DFT results

triclinic NaVI$_{4}$ (sodium vanadium iodide) in P-1; r2SCAN+U+rVV10; vanadium 3d occupation number per atom 3.5; DOS-weighted average of E − E$_{VBM}$ over occupied V 3d states -1.87 eV; iodine 5p occupation number per atom 5.4; DOS-weighted average of E − E$_{VBM}$ over occupied I 5p states -1.92 eV
rhombohedral InBiSe$_{2}$ (indium bismuth selenide) in R3m; PET-OMAD-S (machine-learned potential); polycrystalline shear modulus in the Voigt-Reuss-Hill approximation 13.51 GPa; VRH Young's modulus 36.09 GPa; single-crystal elastic constant C11 48.71 GPa; single-crystal elastic constant C12 26.38 GPa; single-crystal elastic constant C13 30.43 GPa; single-crystal elastic constant C33 61.81 GPa
orthorhombic Mo-Pt compound MoPt in Pmma; GGA-PBEsol; average volume per atom 14.9 Å³ per atom
orthorhombic Rb$_{2}$GeF$_{4}$ in Cmcm; r2SCAN meta-GGA; hole mass parallel to the c-axis 0.66 m_0; m$_{h}$* (∥ b) 8.0 m_0; hole effective mass along a 14 m_0